Calculated properties

Compound  Space group  Theory  Remark  Result
YPb2TaO6  Amm2  r2SCAN+rVV10  -  unit cell volume (20 atoms) 306.9 Å³
Hf2MoPd  Fm-3m  r2SCAN+D3(BJ)+SOC  -  unit cell volume 280.8 Å³; number of atoms in the cell 16; volume per atom 17.55 Å³
LaIn6  P4/nbm  DFT (r2SCAN)  -  unit cell volume (Z = 2) 383.1 Å³
wurtzite CdTe  -  DFT (PBEsol)  -  unit cell volume 136.9 Å³; number of formula units Z 2; volume per atom 34.23 Å³
tetragonal Sr2Sc2Ge2O  No. 139  hybrid DFT (HSE06)  -  unit cell volume 317.0 Å³; number of atoms in the cell 14
chalcopyrite AgAlSe2  -  MACE-MPA-0 (machine-learned potential)  -  unit cell volume (Z = 4) 406.3 Å³
H2TaNbO6  R3  MACE-MPA-0 (machine-learned potential)  -  unit cell volume (hexagonal axes) 278.8 Å³; number of atoms in the cell 30
tetragonal VO2  No. 141  DFT (r2SCAN)  -  unit cell volume (12 atoms) 129.2 Å³; volume per atom 10.77 Å³
monoclinic SrCeMnCrO6  No. 4  r2SCAN+U  -  unit cell volume (Z = 2) 232.6 Å³
Hf5MoRu4  P4/mmm  MS0  -  unit cell volume (10 atoms) 168.0 Å³
orthorhombic MnRh3Sb4  No. 53  r2SCAN+rVV10  -  unit cell volume 309.9 Å³; number of atoms in the cell 16
δ-Al3Ni2  -  PW91  -  unit cell volume 69.44 Å³; number of atoms in the cell 5; volume per atom 13.89 Å³
tetragonal BiSF  No. 129  r2SCAN+rVV10  -  unit cell volume 106.3 Å³; number of atoms in the cell 6; volume per atom 17.72 Å³
tetragonal LaMn9Si4  No. 140  DFT (r2SCAN)  -  unit cell volume (Z = 4) 810.9 Å³; volume per atom 14.48 Å³
hexagonal Sc3CuSiS7  No. 173  DFT (r2SCAN)  -  unit cell volume 439.9 Å³; number of formula units Z 2; volume per atom 18.33 Å³
monoclinic Sc3Ti3C4  No. 12  DFT (r2SCAN)  -  unit cell volume 551.2 Å³; number of formula units Z 4
Rb2TiBr4Cl2  I4/mmm  MS1  -  unit cell volume (Z = 2) 592.0 Å³
orthorhombic CaMgAsBr  No. 25  DFT (PBE)  doubtful: it relaxed to a cell whose proportions differ from the given one's by over 8%  unit cell volume 133.9 Å³; number of formula units Z 1; volume per atom 33.48 Å³
tetragonal HfGeZrTiO8  No. 82  DFT (r2SCAN)  -  unit cell volume 252.5 Å³; number of atoms in the cell 24
tetragonal CoNi3Si8  No. 123  PET-OMAD-S (machine-learned potential)  -  unit cell volume (12 atoms) 154.1 Å³
TaNO  C2/m  hybrid DFT (HSE06)  -  unit cell volume 321.1 Å³; number of atoms in the cell 24; volume per atom 13.38 Å³
Pt3Ag2  R-3m  DFT (PBEsol)  -  unit cell volume (hexagonal axes, Z = 3) 232.3 Å³
cubic MnGa4  No. 229  DFT (PBE)  -  unit cell volume 175.8 Å³; number of formula units Z 2
hexagonal KLaO2  No. 194  DFT (PBEsol)  -  unit cell volume (8 atoms) 146.1 Å³; volume per atom 18.26 Å³